DFT results

formula	space group	method	result
tetragonal CuHg2AlTe4	I-42m	HSE06 hybrid DFT	volume 31 Å³ per atom
orthorhombic Sc2Zn5Ga	Amm2	DFT (PBEsol)	energy of formation -0.4 eV per atom
tetragonal Cs2CuCdBr6	I4/mmm	r2SCAN+rVV10	net moment 0.0 μB per atom
trigonal Sr3Te2Se	P-3m1	r2SCAN+rVV10	bulk modulus 40 GPa